Computed values

At the r2SCAN meta-GGA level, Ag<sub>6</sub>BO<sub>8</sub>S (I4<sub>1</sub>/amd, #141) shows an interband ε2 (0.5 eV) of 5.1, an interband ε2 (0.75 eV) of 6.9, an interband ε2 (1 eV) of 2.9, an interband ε2 (1.25 eV) of 1.1, an interband ε2 (1.5 eV) of 1.9 and an interband ε2 (2 eV) of 1.4.